DFT results

crystal; symmetry; functional; result
K2CeCu2S4; C2/m; r2SCAN shifted to the HSE06 gap; "refractive index at 589 nm normal to the ab plane 2.43; refractive index at 589 nm for light polarized along b 2.79; real part of the refractive index for E ∥ a at 589 nm 3.77"
CaGe2Br6; C2/m, monoclinic; r2SCAN+rVV10 shifted to the HSE06 gap; "real part of the refractive index at 589 nm with the electric field 30° off the a axis 2.27; principal refractive index at 589 nm (axis inclined 42° to c) 2.36; refractive index at 589 nm for light polarized along b 2.38"
K2MnGeTe4; I-42m, tetragonal; r2SCAN+rVV10 shifted to the HSE06 gap; "n_o(589 nm) 3.06; refractive index n in the crystallographic c direction at λ = 589 nm 3.65"
InP4N7; Pmn2_1, orthorhombic; r2SCAN shifted to the HSE06 gap; "real part of the refractive index for E ∥ a at 589 nm 2.30; refractive index at 589 nm for light polarized along b 2.24; refractive index n in the crystallographic c direction at λ = 589 nm 2.24"
K2CuPu3O12; C2/m, monoclinic; r2SCAN shifted to the HSE06 gap; "refractive index n for 589 nm light polarised almost normal to the a–b plane 2.38; refractive index at 589 nm for light polarized along b 2.49; real part of the refractive index at 589 nm with the electric field 9° off the a axis 2.70"
B8O; Cm, monoclinic; r2SCAN shifted to the HSE06 gap; "principal refractive index at 589 nm (axis inclined 3° to c) 2.57; n(589 nm) nearly ⊥ bc 2.58; refractive index at 589 nm for light polarized along b 2.58"
Cs2RbK(TeO3)2; P-3m1; r2SCAN shifted to the HSE06 gap; "n_o(589 nm) 1.79; refractive index n in the crystallographic c direction at λ = 589 nm 1.70"
CaCeFeN3; P2_1/m, monoclinic; r2SCAN shifted to the HSE06 gap; "principal refractive index at 589 nm (axis inclined 33° to c) 2.61; refractive index n at 24° from [010] (λ = 589 nm) 3.09; real part of the refractive index at 589 nm with the electric field 44° off the a axis 3.22"
RbNaLiSb; R3m; r2SCAN+rVV10 shifted to the HSE06 gap; "n_o(589 nm) 3.05; refractive index n in the crystallographic c direction at λ = 589 nm 3.45"
VO2; P-1, triclinic; r2SCAN+U shifted to the HSE06 gap; "refractive index n at 48° from [010] (λ = 589 nm) 2.50; real part of the refractive index at 589 nm with the electric field 21° off the a axis 2.59; refractive index n at 61° from [010] (λ = 589 nm) 3.10"
LiInAs2O7; C2, monoclinic; r2SCAN shifted to the HSE06 gap; "real part of the refractive index at 589 nm with the electric field 4° off the a axis 1.76; refractive index n for 589 nm light polarised almost normal to the a–b plane 1.77; refractive index at 589 nm for light polarized along b 1.79"
Li2PbPaBr8; P-1, triclinic; r2SCAN+rVV10 shifted to the HSE06 gap; "refractive index n at 32° from [010] (λ = 589 nm) 1.83; principal refractive index at 589 nm (axis inclined 35° to c) 1.89; real part of the refractive index at 589 nm with the electric field 49° off the a axis 1.91"
BaMgZnS3; Cmcm; r2SCAN shifted to the HSE06 gap; "real part of the refractive index for E ∥ a at 589 nm 2.34; refractive index at 589 nm for light polarized along b 2.33; refractive index n in the crystallographic c direction at λ = 589 nm 2.33"
Na2Cu3O4; C2/m, monoclinic; r2SCAN shifted to the HSE06 gap; "n(589 nm) nearly ⊥ bc 2.05; refractive index at 589 nm for light polarized along b 2.25; principal refractive index at 589 nm (axis inclined 5° to c) 2.62"